Simulation summary

Sc<sub>2</sub>CI<sub>2</sub> [R-3m], start: r²SCAN by GW (G0W0 from r²SCAN) => theoretical band gap 1.28 eV
InHfS<sub>3</sub>Cl [Pmma] by HSE => theoretical band gap 2.19 eV
(11-20)-oriented RbLi2H3 surface [P-3m1], d_slab = 10.0 Å by HSE (remark: doubtful: the cells may differ in a second way, such as a distortion that only some of them made, so their differences needn't come from the stated change) => theoretical band gap 2.65 eV
(110)-oriented TiVGe<sub>2</sub>Si<sub>2</sub> surface [F222], 8.4 Å thin film by r²SCAN => theoretical band gap 0.00 eV